First-principles data

We ran PBE on As2Ca2Mn (space group Ibam) and found that its total magnetic moment is 0.00 μB per formula unit.
We ran r2SCAN+rVV10 on wurtzite GaP (space group P6_3mc) and found that its net magnetic moment per formula unit is 0.00 μB.
When AlNi4 (space group Imma) is calculated with LDA, the net moment is 0.62 μB/formula unit.
We ran r²SCAN on Ba6Hg3Pd (space group Immm) and found that its net magnetic moment is 0.48 μB per formula unit.
When Mn3O14P4 (space group P1) is calculated with r2SCAN+U, the net moment is 13.00 μB per formula unit.
When As16Ba7CuFe8O44 (space group Amm2) is calculated with r2SCAN+U, the total magnetic moment is 0.00 μB/formula unit.
We ran HSE12s on EuSi2 (space group I4/mmm) (remark: another spin order may be lower) and found that its net moment is 7.02 μB per formula unit.
When NaCl-type MnTe is calculated with LDA (remark: not the ground state), the magnetic moment is 3.86 μB/formula unit.
When Zr3Te4 (space group P-3m1) is calculated with r2SCAN+rVV10, the total spin moment per formula unit is 0.00 μB.
When NaNi4Zn8 (space group I4/mmm) is calculated with r²SCAN, the total spin moment per formula unit is 0.00 μB.
We ran LDA on TaFe2B (space group Cmcm) (remark: other calculations of this phase find no net moment) and found that its net moment is 2.48 μB per formula unit.
We ran r²SCAN on EuZrN2 (space group Fd-3m) and found that its magnetic moment per formula unit is 6.75 μB.
When CuLiSe (space group P4/nmm) is calculated with r2SCANh, the total magnetic moment is 0.00 μB/formula unit.
We ran r²SCAN on Ca18HgO27Sr8 (space group R-3m) and found that its magnetic moment is 0.00 μB/formula unit.
We ran r²SCAN on CuLiO6Ta2 (space group R3) and found that its net magnetic moment is 0.00 μB per formula unit.
We ran r2SCAN+rVV10 on Bi2CuKS4 (space group Cmc2_1) and found that its magnetic moment is 0.00 μB per formula unit.
When CaGe4O9 (space group P321) is calculated with HSE06, the total magnetic moment is 0.00 μB per formula unit.
When AlFeLa2O6 (space group P4/mmm) is calculated with RPBE (remark: another spin order may be lower), the magnetic moment is 3.62 μB/formula unit.
When CoNiRh2 (space group I-4m2) is calculated with LDA, the total spin moment is 2.21 μB per formula unit.
We ran PBEsol on AlCoNbNi (space group F-43m) (remark: other calculations of this phase find no net moment) and found that its total magnetic moment is 0.77 μB/formula unit.
We ran r²SCAN on AlCe2Ni2 (space group P4/mbm) and found that its net moment per formula unit is 0.00 μB.
We ran r²SCAN on Co2Cu2Pt (space group P4/mmm) (remark: the magnetic order is undecided) and found that its magnetic moment is 4.06 μB/formula unit.
When Y3InSbAsTe2 (space group R3m) is calculated with r²SCAN, the magnetic moment is 0.00 μB per formula unit.
We ran r²SCAN on InY3 (space group Pm-3m) and found that its magnetic moment per formula unit is 1.77 μB.